Computed values

1. MgPt3Cu2 (space group Cmmm): r2SCAN meta-GGA N(EF) 0.40 per eV per atom